Simulation summary

With HSE06+D3, we obtain for rhombohedral bismuth telluride a unit cell volume (hexagonal axes, Z = 3) of 516.8 Å³ and a volume per atom of 34.45 Å³.

With r2SCAN, we obtain for Mn$_{9}$SiGe$_{2}$ in #164 a unit cell volume of 159.1 Å³ and a number of formula units Z of 1.

Calculations on VTaC$_{2}$ in #123 with PBE yield a unit cell volume of 41.14 Å³ and a number of formula units Z of 1.

With r2SCAN, we obtain for RuIO6 in R-3 a unit-cell volume (hexagonal axes, Z = 3) of 269.3 Å³.

With SevenNet-0 (machine-learned potential), we obtain for Ga$_{4}$Al$_{2}$AsSb$_{5}$ in #156 a unit cell volume of 349.0 Å³ and a number of formula units Z of 1.

Calculations on Zr$_{4}$NbN$_{5}$ in #166 with SevenNet-l3i5 (machine-learned potential) yield a unit cell volume (hexagonal axes) of 360.7 Å³, a number of formula units Z of 3 and a volume per atom of 12.02 Å³.

Calculations on xenon (Xe) in #194 with vdW-DF3-opt1 yield a unit cell volume of 109.7 Å³ and a number of atoms in the cell of 2.

With SevenNet-l3i5+D3(BJ) (machine-learned potential), we obtain for NaAlZr$_{2}$O$_{6}$ in #25 a cell volume V of 133.3 Å³ and a number of atoms in the cell of 10.

With PET-OMAD-S (machine-learned potential), we obtain for SnGeP$_{2}$ in #122 a unit-cell volume of 352.4 Å³ and a number of formula units Z of 4.

With PBEsol, we obtain for Ta$_{2}$Ru$_{2}$IrCo$_{3}$ in #12 a cell volume V (16 atoms) of 210.8 Å³.

Calculations on zinc-blende Si$_{0.5}$Ge$_{0.5}$ with AM05 yield a cell volume (8 atoms) of 174.0 Å³.

With r²SCAN+U+rVV10, we obtain for ZnSb$_{3}$O$_{5}$F in #9 a cell volume of 600.8 Å³ and a number of formula units Z of 4.

Calculations on K$_{5}$TeO$_{6}$ in #12 with r2SCAN yield a cell volume V (24 atoms) of 418.3 Å³.

Calculations on yttrium disilicide (YSi$_{2}$) in #131 with r2SCAN yield a unit cell volume of 229.8 Å³ and a number of atoms in the cell of 12.

With LDA, we obtain for TiMoSe2Te2 in Pm a unit cell volume of 272.3 Å³ and a number of formula units Z of 2.

Calculations on KF in Pm-3m with r2SCAN yield a unit cell volume of 32.34 Å³, a number of formula units Z of 1 and a volume per atom of 16.17 Å³.

With r2SCAN, we obtain for KY$_{2}$CuSe$_{4}$ in #63 a unit-cell volume (32 atoms) of 820.2 Å³ and a volume per atom of 25.63 Å³.

Calculations on VFeCoGa in P4/nmm with PBEsol yield a volume of the conventional unit cell of 90.84 Å³, a number of formula units Z of 2 and a volume per atom of 11.36 Å³.

With r2SCAN, we obtain for CaLaCo$_{2}$O$_{6}$ in #4 a cell volume of 212.8 Å³ and a number of atoms in the cell of 20.

With rigid-ion Morse (force field), we obtain for Ba$_{3}$SrO$_{4}$ in #65 a unit cell volume of 317.3 Å³ and a number of formula units Z of 2.

Calculations on Al$_{2}$Ni in #141 with EAM (force field) (remark: doubtful: it relaxed to a cell whose proportions differ from the given one's by over 8%) yield a volume of the unit cell (12 atoms) of 190.0 Å³.

Calculations on Pd5Ni7 in Cmmm with HSE06 (remark: doubtful: the cell isn't fully relaxed) yield a cell volume V (Z = 2) of 318.9 Å³.

Calculations on Ti$_{2}$Ru$_{4}$AgAl$_{3}$ in #99 with r2SCAN yield a unit cell volume of 143.5 Å³ and a number of atoms in the cell of 10.

With PBEsol, we obtain for B$_{2}$PSb in #115 a cell volume (4 atoms) of 57.77 Å³.